DFT results

With DFT (r2SCAN), we obtain for Hf4AuC2Bi (P-6m2, No. 187) a volume of 17.2 Å³ per atom.
Calculations on Yb2MgSi2 (P4/mbm, No. 127) with DFT (r2SCAN) yield a resistivity times mean free path along worst axis of 29.4 ×10⁻¹⁶ Ω m².
Calculations on Ca6Sn2NS (Fm-3m, No. 225) with r²SCAN+rVV10 yield a colour CIELAB (L*) of 66, a colour CIELAB (a*) of -6, a colour CIELAB (b*) of 5 and a colour CIELAB (C*) of 8.
Calculations on LaSn2 (P-3m1, No. 164) (lattice fixed to that of SrSn2) with SG4 yield a lowest optical phonon at the zone centre (negative if imaginary) of 89.15 cm⁻¹.
With DFT (r2SCAN), we obtain for BaCu3Si (P4/nmm, No. 129) a reflectance (450 nm) of 43 %, a reflectance (550 nm) of 51 %, a reflectance (633 nm) of 54 % and a reflectance (650 nm) of 54 %.
Calculations on CaYO(BO3) (Pnma) (at 600 K) with DFT (r2SCAN) yield a lattice thermal conductivity of 2.6 W/(m K), an isotopically pure lattice thermal conductivity of 2.7 W/(m K), a lattice thermal conductivity in 100 nm grains of 2.3 W/(m K), a lattice thermal diffusivity of 0.92 mm²/s, an isochoric heat capacity of 2.85 MJ/(m³ K) and a heat capacity weighted anharmonic linewidth percent of frequency of 3.8.
With DFT (r2SCAN), we obtain for SrPd4Sn4 (I4/m) an electrons per atom (filled shells, Pd 4d) of 9.4, a band centre from the Fermi level (filled shells, Pd 4d) of -3.77 eV, an electrons per atom (filled shells, Sn 5s) of 1.4, a band centre from the Fermi level (filled shells, Sn 5s) of -8.06 eV, an electrons per atom (filled shells, Sn 5p) of 2.8 and a band centre from the Fermi level (filled shells, Sn 5p) of -3.58 eV.
Calculations on AgMgGaTe3 (Cc, No. 9) with DFT (r2SCAN) yield a bulk modulus of 42 GPa.
Calculations on the (10-11) surface of MnSb2O6 (P-31m) (ending in O over O and Sb) with r²SCAN+U yield an outer atoms move out from slab middle (O) of -0.02 Å.
With r²SCAN + SOC, we obtain for holes in Y2HfO5 (Cmcm) a highest power factor over relaxation time (300 K) of 13 ×10¹⁰ W/(m K² s).
Calculations on CaNiCuAl (R3m, No. 160) with DFT (r2SCAN) yield a reflectance (450 nm) of 52 %, a reflectance (550 nm) of 54 %, a reflectance (633 nm) of 56 % and a reflectance (650 nm) of 57 %.
Calculations on a neutral indium vacancy defect (Vac(In)) in Ba5InSi2 (I4/mcm, No. 140) (32 atoms/cell) with hybrid DFT (HSE06) yield a density of states within about 0.4 eV of the Fermi level of 0.556 states/eV per atom.
With r²SCAN shifted to the HSE06 gap, we obtain for CuSc2NpO8 (C2/m, No. 12) a refractive index at 589 nm (at 28° from a) of 2.25, a refractive index at 589 nm (at 35° from c) of 2.65 and a refractive index at 589 nm (along b) of 2.76.
Calculations on HfCoAl2 (Cmcm, No. 63) with DFT (r2SCAN) yield a resistivity times mean free path along worst axis of 28.3 ×10⁻¹⁶ Ω m².
Calculations on PdAg4Au5 (P-1) with DFT (r2SCAN) yield a states at the Fermi level of 0.28 per eV per atom.
With hybrid DFT (HSE06), we obtain for C10H6Br2Cl4CuN2 (C2/c, No. 15) a calculated band gap of 3.02 eV.
With DFT (r2SCAN), we obtain for CdAsP (I212121, No. 24) (300 K) a frequency below which heat is carried in 100 nm grains (50%) of 51 cm-1 and a frequency below which heat is carried in 100 nm grains (90%) of 108 cm-1.
With r²SCAN with HSE06 band edges, we obtain for antisite tin on the bismuth sublattice (Sn(Bi)) in BiSnSbO6 (P312, No. 149) (Δμ at the growth limit of lowest defect ΔHf) (remark: further charges may be stable) a formation energy with Fermi level at valence band top (charge 0) of 1.91 eV and a formation energy with Fermi level at valence band top (charge -1) of 3.89 eV.
With r²SCAN+rVV10, we obtain for zinc blende CoSe a net magnetic moment of 0.00 μB per atom.
With DFT (r2SCAN), we obtain for Ta2Ni9Ga (P4/mmm, No. 123) a states at Fermi level with spin-orbit coupling of 0.51 per eV per atom.
With r²SCAN and r²SCAN+rVV10, we obtain for CuCd2GaTe4 (I-42m, No. 121) (remark: signs depend on the cell's orientation) an ions' part of the Pockels coefficient (r41) of -0.62 pm/V and an ions' part of the Pockels coefficient (r63) of -0.18 pm/V.
Calculations on Mg2YPO6 (R3, No. 146) with DFT (PBEsol) yield a hole mass (harmonic mean over directions) of 4.738 m_e.
Calculations on Li4Ti5O12 (C2/c) with hybrid DFT (HSE06) yield a volume of 10.3 Å³ per atom.
With PET-MAD-S 1.6 (machine-learned potential), we obtain for InAl3As2Sb2 (P3m1, No. 156) a formation energy of -0.34 eV per atom.